First-principles data

Compound & Symmetry & Case & Theory & Remark & Result \\
\hline
CaIn$_5$Ga & P4/mmm, tetragonal & - & r2SCAN & - & average Bader charge of Ca 1.32 e; average Bader charge of In -0.21 e; average Bader charge of Ga -0.29 e \\
ScZr2Zn & I4/mmm & - & r2SCAN & - & average Bader charge of Sc 1.32 e; average Bader charge of Zr -0.01 e; average Bader charge of Zn -1.30 e \\
ZnGeO3 & C2/c & - & r2SCAN & - & elastic constant C$_{46}$ 23.3 GPa \\
FeSbSe & P2$_1$/c, monoclinic & - & r2SCAN & - & electron effective mass along the c axis 1.8 m_e; effective electron mass in the b direction 4.3 m_e; effective electron mass along a* 5.8 m_e \\
ZnAlPO & P1 & no spin & r²SCAN+rVV10 & - & ΔH$_f$ -1.49 eV per atom \\
VCrPt$_6$ & P-6m2, hexagonal & - & r2SCAN & - & V/N 14.8 Å³ per atom \\
La6Te4SO & C2/m & at 8 GPa & PET-MAD-S 1.6 (machine-learned potential) & - & V/N 26.6 Å³ per atom \\
TaOI2 & C2/m & Cl on O's site & HSE06 & - & transition level ε(0/+1) measured from the VBM 1.42 eV; transition level ε(0/+1) measured down from the CBM 0.26 eV \\
ordered Sb$_2$Se$_{0.75}$S$_{2.25}$ & P-1, triclinic & Se self-interstitial, in the growth that favours it most & r²SCAN+rVV10 with HSE06 band edges & further charges may be stable & defect formation energy of the +4 charge state for E$_F$ at the valence band edge -0.84 eV; defect formation energy of the +3 charge state for E$_F$ at the valence band edge -0.35 eV; defect formation energy of the +2 charge state for E$_F$ at the valence band edge -0.04 eV; defect formation energy of the +1 charge state for E$_F$ at the valence band edge 0.74 eV; defect formation energy of the -1 charge state for E$_F$ at the valence band edge 2.93 eV \\
Zr$_2$VNi$_4$As$_4$ & Pm, monoclinic & - & r2SCAN & - & logarithmic volume derivative of the magnetic moment 3.57; bulk modulus (K) 138 GPa \\
SrNi(SeO$_4$)$_2$ & R-3, rhombohedral & (11-212)-oriented surface, top layer O (out of SrNiSe$_2$O$_6$), then O, SrNiSe$_2$O$_5$ (out of SrNiSe$_2$O$_6$) and O & r²SCAN+U & - & vertical relaxation of surface oxygen (negative towards the centre of the slab) -0.05 Å \\
AgNi(SO$_4$)$_2$ & P-1, triclinic & (10-2)-oriented surface, top layer O, then O & r2SCAN & - & direction-averaged surface stress (tensile positive) 1.1 N/m \\